triclinic C14H26Cu2N4O10 [P-1] was studied in HSE06, where its maximum absolute site-projected moment within Cu spheres equals 0.74 Bohr magnetons.
Within HSE06, CuZrTe2 [P21/m] is found to have a maximum absolute site-projected moment within Zr spheres of 0.27 Bohr magnetons.
tetragonal Sr2YFe3O8 [P4/mmm] was studied in HSE06, where its maximum absolute site-projected moment within Fe spheres equals 3.89 Bohr magnetons and its maximum absolute site-projected moment within O spheres equals 0.16 Bohr magnetons.
trigonal Cu2AlCrO4 [P-3m1] was studied in HSE06, where its maximum absolute site-projected moment within Cr spheres equals 2.43 Bohr magnetons.
VMoTe4 [Cm] was studied in HSE06, where its maximum absolute site-projected moment within V spheres equals 1.35 Bohr magnetons, its maximum absolute site-projected moment within Mo spheres equals 0.57 Bohr magnetons and its maximum absolute site-projected moment within Te spheres equals 0.10 Bohr magnetons.
Within HSE06, Na2CuP2O7 [C2/c] is found to have a maximum absolute site-projected moment within Cu spheres of 0.77 Bohr magnetons.
Cs3RbCd2F9 [P-3m1] was studied in HSE06, where its maximum absolute site-projected moment within Cd spheres equals 0.11 Bohr magnetons and its maximum absolute site-projected moment within F spheres equals 0.10 Bohr magnetons.
MgV6O15 [Cm] was studied in HSE06, where its maximum absolute site-projected moment within V spheres equals 0.71 Bohr magnetons.
monoclinic NaAg2GeF8 [P2/m] was studied in HSE06, where its maximum absolute site-projected moment within Ag spheres equals 0.31 Bohr magnetons and its maximum absolute site-projected moment within F spheres equals 0.16 Bohr magnetons.
K2BaFeO4 [I-4] was studied in HSE06, where its maximum absolute site-projected moment within Fe spheres equals 3.03 Bohr magnetons and its maximum absolute site-projected moment within O spheres equals 0.12 Bohr magnetons.
Within HSE06, monoclinic MgNiAs2O7 [P2_1/c] is found to have a maximum absolute site-projected moment within Ni spheres of 1.71 Bohr magnetons.
Sr3PaV2O9 [P1] was studied in HSE06, where its maximum absolute site-projected moment within V spheres equals 1.46 Bohr magnetons.
Within HSE06, C12H12Cl2CuN4O10 [P-1] is found to have a maximum absolute site-projected moment within Cu spheres of 0.74 Bohr magnetons.
orthorhombic AgRhO3 [Pmma] was studied in HSE06, where its maximum absolute site-projected moment within Rh spheres equals 0.51 Bohr magnetons, its maximum absolute site-projected moment within O spheres equals 0.37 Bohr magnetons and its maximum absolute site-projected moment within Ag spheres equals 0.26 Bohr magnetons.
tetragonal CrHfTaO6 [P4_2nm] was studied in HSE06, where its maximum absolute site-projected moment within Cr spheres equals 2.48 Bohr magnetons.
szomolnokite (FeSO4·H2O) [C2/c] was studied in HSE06, where its maximum absolute site-projected moment within Fe spheres equals 3.48 Bohr magnetons.